Computed values

At the r2SCAN shifted to the HSE06 gap level, PtRu2O6 (#164) shows a long-wavelength refractive index of 3.55, an ε_∞ of 12.6, a n(589 nm) of 4.21, a long-wavelength birefringence of 0.127, a birefringence value (Δn) at λ = 589 nm of 0.762 and a lowest photon energy with direct absorption coefficient α_dir ≥ 1 μm⁻¹ of 1.41 eV. At the r2SCAN shifted to the HSE06 gap level, CaAsO2Br (P21/m) shows a long-wavelength refractive index of 1.93, an ε_∞ of 3.74, a n(589 nm) of 1.98, a long-wavelength birefringence of 0.132, a birefringence value (Δn) at λ = 589 nm of 0.149 and an Abbe coefficient of 30. At the r2SCAN+U shifted to the HSE06 gap level, Ba4Mn3PuO12 (#12) shows a long-wavelength refractive index of 2.26, an ε_∞ of 5.13, a n(589 nm) of 2.41, a long-wavelength birefringence of 0.173, a birefringence value (Δn) at λ = 589 nm of 0.270 and an Abbe coefficient of 8.2. According to r2SCAN+U shifted to the HSE06 gap, Ba4Ag2Mn2O2(AsO3)(AsO4)3 (#1) has a long-wavelength refractive index of 1.90, an ε_∞ of 3.62, a n(589 nm) of 1.95, a long-wavelength birefringence of 0.065, a birefringence value (Δn) at λ = 589 nm of 0.090 and a lowest photon energy with direct absorption coefficient α_dir ≥ 1 μm⁻¹ of 2.79 eV.